According to DFT (r2SCAN), Ca2Zn2Si3 [Cmcm] has a unscreened plasma energy of free electrons of 2.53 eV, a least unscreened plasma energy over polarisations of 1.60 eV, a lowest plasmon of 14.60 eV, a sunlight absorbed by an opaque piece of 49 %, a daylight through a 10 nm film of 24 % and a width of hyperbolic range of 0.23 eV.

At the DFT (r2SCAN) level, Ir2LaMg2 [I4/mmm] shows a shear modulus of 20.5 GPa, a Young's modulus of 57.3 GPa, a Poisson ratio of 0.40, a density of 9.18 g/cm³, a hydrostatic bulk modulus of 93.5 GPa and a universal anisotropy index of 4.2.

According to DFT (r2SCAN), Fe3Pt [R-3m] has a bulk modulus of 198 GPa.

According to DFT (r2SCAN), AlMgS4Sc [Imma] has an energy above hull of 30 meV/atom, a cohesive energy of 4.72 eV/atom and a density of 2.66 g/cm³.

At the DFT (PBEsol) level, CuZr2N2Se2 [P2/m] shows a formation energy of -1.2 eV/atom.

According to DFT (r2SCAN), AuGeRh2 [P4/mmm] has a shear modulus of 60.0 GPa, a Young's modulus of 163 GPa, a Poisson ratio of 0.36, a density of 13.4 g/cm³, a hydrostatic bulk modulus of 195 GPa and a universal anisotropy index of 0.11.

According to DFT (PBEsol), orthorhombic BF4Na has a longest distance from Na to its first shell of neighbours of 2.557 Å.

According to DFT (r2SCAN), Hf3ZrPd12 [P4/mmm] has an interband ε2 (3 eV) of 25 and an interband ε2 (5 eV) of 8.5.

At the r2SCAN+SOC level, BMg2Pt4 [Cmmm] (ε_biax = -3% in the (001) plane) shows a density of states within about 0.2 eV of the Fermi level of 0.281 states/eV per atom.

At the DFT (r2SCAN) level, Sn2TaTi3 [Cmmm] shows a magnetisation of 0.087 T and a spin polarisation at Fermi level of 28 %.

At the DFT (r2SCAN) level, Bi3InS6 [Cmc2_1] shows a powder d of 23.9 pm/V, a largest d with pump and harmonic polarised alike of 51.2 pm/V and a Miller ratio of 0.022 pm/V.

According to DFT (r2SCAN), TiNi/6H-SiC (000-1) has an interface energy of 1.12 J/m².